| crystal | symmetry | theory | formation energy per atom [eV per atom] |
|---|---|---|---|
| ThOSe | P4/nmm | BLYP | -2.98 |
| monoclinic TmYO2(OH)2 | Pm, #6 | r2SCAN | -2.90 |